{"compound": "Tl6SCl4", "space_group": "P4/mnc", "system": "(100) surface, ending in Tl (out of TlCl2) over 2 Cl (out of TlCl2) and Tl, from the bulk band edges", "method": "HSE06", "surface electron affinity χ [eV]": 2.71}
{"compound": "monoclinic scandium oxide fluoride(100) surface", "space_group": "P2₁/c", "system": "F-terminated, with Sc beneath, from the bulk band edges", "method": "r2SCAN", "surface electron affinity χ [eV]": 2.86}
{"compound": "triclinic C₁₂H₁₂BN₈Tl(-111) surface", "space_group": "P-1", "system": "terminated by N (out of C₂N₂H), with H (out of C₂H), CH (out of CH₂), C, H, H (out of CH₂), 2 H, 2 C (out of C₂H), C₂NH (out of C₂N₂H) and N beneath, from the bulk band edges", "method": "r2SCAN+rVV10", "surface electron affinity χ [eV]": 2.10}
{"compound": "KH", "space_group": "Fm-3m", "system": "(100) surface, ending in KH over KH, from the bulk band edges", "method": "HSE06", "surface electron affinity χ [eV]": 0.07}
{"compound": "La3BiO7", "space_group": "Cmcm", "system": "(011) surface, ending in O over 2 O, from the bulk band edges", "method": "HSE06", "surface electron affinity χ [eV]": 3.83}
{"compound": "AgAlO2", "system": "(100) film, about 11 Å thick, with Na for the outermost Ag", "method": "HSE12+SOC", "electron affinity χ [eV]": 3.48}
{"compound": "Sr3CaCu4O8", "space_group": "Pmmm", "system": "(001) surface, ending in SrO over CuO, SrO, CuO and CaO, from the bulk band edges", "method": "r2SCAN", "surface electron affinity χ [eV]": 2.49}
{"compound": "monoclinic O₈Sr₂V₃(31-1) surface", "space_group": "C2/m", "system": "O-terminated, with O and V beneath, from the bulk band edges", "method": "HSE06", "surface electron affinity χ [eV]": 3.10}
{"compound": "monoclinic Bi₂CaO₄(10-1) surface", "space_group": "C2/m", "system": "O-terminated, with O and Bi beneath, from the bulk band edges", "method": "HSE06", "surface electron affinity χ [eV]": 3.87}
{"compound": "tetragonal Hf₃O₈Ti(001) surface", "space_group": "I-42m", "system": "terminated by 2 O, with 2 Hf beneath, from the bulk band edges", "method": "r2SCAN", "surface electron affinity χ [eV]": 4.23}
{"compound": "Ca5Sn2As6", "space_group": "Pbam", "system": "(110) surface, ending in Ca over As, Ca and SnAs2, from the bulk band edges", "method": "HSE06", "surface electron affinity χ [eV]": 1.52}
{"compound": "MgCdZn2S4", "space_group": "I-42m", "system": "(102) surface, ending in MgCdZn2S4 over MgCdZn2S4, from the bulk band edges", "method": "HSE06", "surface electron affinity χ [eV]": 3.63}
{"compound": "monoclinic AlO₉V₃(10-1) surface", "space_group": "C2/c", "system": "O-terminated, with O beneath, from the bulk band edges", "method": "HSE06", "surface electron affinity χ [eV]": 6.19}
{"compound": "Bi4Ti3O12", "space_group": "Pc", "system": "(010) surface, ending in 2 O over 2 O and O, from the bulk band edges", "method": "r2SCAN", "surface electron affinity χ [eV]": 3.91}
{"compound": "tetragonal MnSn₄Te₅(110) surface", "space_group": "I4", "system": "Sn-terminated, with Te beneath, from the bulk band edges", "method": "HSE06", "surface electron affinity χ [eV]": 3.86}
{"compound": "Si5O(PO4)6", "space_group": "R-3", "system": "(2-1-16) surface, ending in O (out of 3 O) over 2 O, SiO, 2 O (out of 3 O) and O, from the bulk band edges", "method": "r2SCAN", "surface electron affinity χ [eV]": 3.83}
{"compound": "rhombohedral GdOF (gadolinium oxide fluoride)", "space_group": "R-3m", "system": "(10-11) slab, F-terminated, with Gd beneath, from the bulk band edges", "method": "r2SCAN", "surface electron affinity χ [eV]": 2.45}
{"compound": "TaTi2O6", "space_group": "P-31m", "system": "(11-20) surface, 5.0 Å film", "method": "PBEsol+SOC", "surface electron affinity χ [eV]": 4.31}
{"compound": "monoclinic Hf₂S₈SnZr", "space_group": "C2/m", "system": "two-dimensional structure, 1 layer", "method": "HSE12", "surface electron affinity χ [eV]": 5.29}
{"compound": "S₆Sn₂Ti", "system": "two-dimensional structure", "method": "rev-vdW-DF2", "electron affinity χ [eV]": 6.43}
{"compound": "tetragonal La₂NiO₄(112) surface", "space_group": "P4₂/ncm", "system": "O-terminated, with a half-occupied layer of O and LaO beneath, from the bulk band edges", "method": "HSE06", "surface electron affinity χ [eV]": 1.27}
{"compound": "tetragonal HgRb₂SnTe₄(101) surface", "space_group": "I-42m", "system": "terminated by a half-occupied layer of RbSn, with Te beneath, from the bulk band edges", "method": "HSE06", "surface electron affinity χ [eV]": 3.62}
{"compound": "rhombohedral moly disulfide(0001) surface", "system": "S-terminated, with Mo beneath, from the bulk band edges", "method": "HSE06", "surface electron affinity χ [eV]": 4.17, "observed": "MoS2 (P63/mmc): surface electron affinity 4 eV"}
{"compound": "Ga4AlAs4Sb", "space_group": "R3m", "system": "(11-20) surface, 6.1 Å film", "method": "LDA", "surface electron affinity χ [eV]": 4.90}